First-principles data

Q: What does DFT-r2SCAN give for Ca2Pt7ZnP3 in I-4m2, tetragonal?
A: The formation energy relative to the convex hull is 0.0 meV/atom, the cohesive energy (E_coh) is 5.21 eV/atom, the density of states at the Fermi level is 0.29 per eV per atom, the bare linear specific-heat coefficient γb is 9.0 mJ/(mol K²), the density ρ is 12.3 g/cm³ and the E_form (SOC) is -0.904 eV/atom.

Q: What does PBEsol+DMFT give for Co3Si in P63/mmc, hexagonal?
A: The linear specific heat coefficient γ is 22.700 mJ/(mol K²).

Task: estimate the PET-OMAD-S (machine-learned potential) result for CsCl-type LiHg in Pm-3m, cubic.
Answer: αV/3 (300 K) 38.96 ppm/°C, mean Gruneisen parameter ⟨γ⟩ (300 K) 2.007, Cp (300 K) 48.86 J/(mol K) and S(298.15 K) 78.78 J/(mol K)

Q: What does DFT-r2SCAN give for Pd8Cu2Bi in C2/m, monoclinic?
A: The formation energy relative to the convex hull is 22 meV/atom, the cohesive energy (E_coh) is 4.03 eV/atom, the density of states at the Fermi level is 0.57 per eV per atom, the bare linear specific-heat coefficient γb is 14.7 mJ/(mol K²), the density ρ is 11.84 g/cm³ and the E_form (SOC) is -0.111 eV/atom.

Q: What does r²SCAN+rVV10 give for BaPt2Bi2 in I4/mmm, tetragonal?
A: The formation energy relative to the convex hull is 75 meV/atom, the cohesive energy (E_coh) is 4.53 eV/atom, the density of states at the Fermi level is 0.45 per eV per atom, the bare linear specific-heat coefficient γb is 5.30 mJ/(mol K²), the density ρ is 12.03 g/cm³ and the E_form (SOC) is -0.551 eV/atom.

Task: estimate the PBEsol+DMFT at 600 K with a fixed double counting result for ZrNi2Al5 in I4/mmm, tetragonal.
Answer: magnetic-ion PDOS normalized to the total DOS at the poorer DMFT gap edge (0 when the gap is absent or determined by a wide band) 0.00 % and electronic heat capacity coefficient by DMFT 6.16 mJ/(mol K²)

Q: What does PBEsol+DMFT give for NbSiSb (101) in P4/nmm, tetragonal (thickness t = 6.6 Å)?
A: The linear specific heat coefficient γ is 9.501 mJ/(mol K²).

Task: estimate the DFT-r2SCAN result for Pd14CuSi in Amm2.
Answer: formation energy relative to the convex hull 55 meV/atom, cohesive energy (E_coh) 4.24 eV/atom, density of states at the Fermi level 1.12 per eV per atom, bare linear specific-heat coefficient γb 42.1 mJ/(mol K²) and density ρ 11.21 g/cm³

Q: What does DFT-r2SCAN give for CoNi14Al in Amm2, orthorhombic?
A: The formation energy relative to the convex hull is 45 meV/atom, the cohesive energy (E_coh) is 4.66 eV/atom, the density of states at the Fermi level is 1.09 per eV per atom, the bare linear specific-heat coefficient γb is 41.0 mJ/(mol K²) and the density ρ is 8.84 g/cm³.

When Hf (α, A3, P63/mmc) is measured, the Sommerfeld coefficient is 2.21 mJ/(mol K²).
Q: What does DFT-r2SCAN give for hafnium (Hf) in P63/mmc, hexagonal?
A: The superconducting energy gap is 0.71 meV, the superconducting gap spread is 49 %, the London penetration depth λL is 60 nm, the coherence length is 64 nm, the phonon-enhanced Sommerfeld coefficient is 4.8 mJ/(K² mol of formula units) and the sum of the spin-up and spin-down DOS at the Fermi energy is 1.12 per eV per atom.

Task: estimate the r²SCAN+rVV10 result for Cs3PaPu2Se6 in C2/m, monoclinic.
Answer: formation energy relative to the convex hull 0.0 meV/atom, cohesive energy (E_coh) 4.50 eV/atom, density of states at the Fermi level 0.83 per eV per atom, bare linear specific-heat coefficient γb 23.3 mJ/(mol K²), density ρ 6.52 g/cm³ and E_form (SOC) -1.737 eV/atom

Task: estimate the PBEsol+DMFT result for NbAl6 in C2/m, monoclinic (-1.6% [001] uniaxial strain).
Answer: linear specific heat coefficient γ 8.253 mJ/(mol K²)

Q: What does DFT-r2SCAN give for Ca6RhAu2 in P-62m, hexagonal?
A: The formation energy relative to the convex hull is 0.0 meV/atom, the cohesive energy (E_coh) is 3.32 eV/atom, the density of states at the Fermi level is 0.39 per eV per atom, the bare linear specific-heat coefficient γb is 8.28 mJ/(mol K²), the density ρ is 5.01 g/cm³ and the E_form (SOC) is -0.572 eV/atom.

Task: estimate the PBEsol+DMFT result for Co7Al in Fm-3m, cubic (uniaxial [001] strain of +1.5%, laterally clamped).
Answer: linear specific heat coefficient γ 88.16 mJ/(mol K²)

Q: What does PBEsol+DMFT give for W3Ti in P4/mmm, tetragonal?
A: The linear specific heat coefficient γ is 8.596 mJ/(mol K²).

Task: estimate the DFT-r2SCAN result for infinite-layer SrCuO2.
Answer: entropy of lattice vibrations at 50 K 4.8 J/(mol K), entropy of lattice vibrations at 100 K 22.8 J/(mol K), entropy of lattice vibrations at 200 K 63.2 J/(mol K), entropy of lattice vibrations at 298 K 95.2 J/(mol K), entropy of lattice vibrations at 600 K 159.2 J/(mol K) and entropy of lattice vibrations at 1000 K 208.8 J/(mol K)